First-principles data

Within r²SCAN, Co4BaAs12 [Im-3, No. 204] is found to have a cell volume of 587.9 Å³ and a number of atoms in the cell of 34. Mg2BaF6 [Fm-3m, No. 225] was studied in HSE06, where its cell volume equals 505.1 Å³ and its number of atoms in the cell equals 36. Within r²SCAN+U, MnSb3P4O16 [Pm, No. 6] is found to have a cell volume of 319.4 Å³ and a number of formula units Z of 1. GaSrNaH6 [P-31c, No. 163] was studied in r²SCAN+rVV10, where its cell volume (18 atoms) equals 232.9 Å³.